DFT results

compound & space group & method & remark & result \\
\hline
Cd3HgSe4 & R3m & r2SCAN & - & volume of the conventional unit cell (hexagonal axes) 696.6 Å³; number of atoms in the cell 24 \\
KPtPaTe3 & Cmcm, no. 63 & r2SCAN+rVV10 & - & unit cell volume (24 atoms) 728.9 Å³ \\
InGeSi & P2/m, no. 10 & r2SCAN & - & volume of the unit cell 1819 Å³; number of atoms in the cell 78 \\
LuSeCl & Pmmn & HSE06+D3 & - & unit cell volume (6 atoms) 168.2 Å³ \\
SrVMnP2 & I-4m2 & PBEsol & doubtful & volume of the conventional unit cell (10 atoms) 173.7 Å³ \\
NiCu & Pmma, no. 51 & r2SCAN & - & unit-cell volume 43.70 Å³; number of formula units Z 2 \\
ScCoCuSi2 & I-4m2 & r2SCAN & - & volume of the conventional unit cell (Z = 2) 140.8 Å³ \\
MnGa2O4 & Fd-3m, no. 227 & MACE-MPA-0 (machine-learned potential) & - & unit-cell volume (56 atoms) 634.4 Å³; volume per atom 11.33 Å³ \\
Ti3NbC2N2 & R-3m, no. 166 & PBEsol & - & volume of the conventional unit cell (hexagonal axes, Z = 3) 237.4 Å³ \\
HfSi2O6 & C222, no. 21 & PET-OMAD-S (machine-learned potential) & - & cell volume V (18 atoms) 304.7 Å³ \\
CsGaTeS & Cc & r2SCAN & - & cell volume V (16 atoms) 597.8 Å³ \\
Ca3AsN & Pnma, no. 62 & r2SCAN & - & unit cell volume (20 atoms) 426.4 Å³ \\